Computed values

Q: What does r2SCAN give for germanium(IV) oxide in C2221?
A: The unit cell volume is 388.6 Å³ and the number of atoms in the cell is 24.

Q: What does MACE-MPA-0 (machine-learned potential) give for LiTi2S4 in Fd-3m?
A: The unit cell volume (Z = 8) is 1068 Å³.

Task: estimate the PET-OMAD-S (machine-learned potential) result for α-plumbous fluoride in Pnma.
Answer: volume of the conventional unit cell (12 atoms) 189.2 Å³

Task: estimate the r2SCAN+U result for Nb2Ti3Ni3Li4O16 in P1.
Answer: conventional cell volume (Z = 1) 301.3 Å³ and volume per atom 10.76 Å³

Task: estimate the r2SCAN result for MgYPd in Pnma.
Answer: volume of the unit cell (Z = 4) 259.3 Å³ and volume per atom 21.61 Å³

Task: estimate the r2SCAN result for Ga9Rb2Fr in I-4m2.
Answer: unit cell volume 610.6 Å³ and number of atoms in the cell 24

Task: estimate the r2SCAN result for Ni3Hf7 in P63mc.
Answer: cell volume V 378.0 Å³ and number of formula units Z 2

Task: estimate the HSEsol result for LiN3 in C2/m.
Answer: unit cell volume 83.68 Å³, number of formula units Z 2 and volume per atom 10.46 Å³

Task: estimate the r2SCAN+rVV10 result for FeLiSiO4 in I-4.
Answer: unit cell volume 167.3 Å³ and number of atoms in the cell 14

Q: What does PET-OMat-S (machine-learned potential) give for Cu2CoSn in Fm-3m?
A: The unit cell volume (Z = 4) is 222.4 Å³.

Q: What does optB88-vdW give for AgI3 in R-3m?
A: The unit-cell volume (hexagonal axes) is 475.8 Å³ and the number of atoms in the cell is 12.

Task: estimate the optB88-vdW result for ZnCu2Pt6 in Fmmm.
Answer: unit-cell volume 528.5 Å³ and number of atoms in the cell 36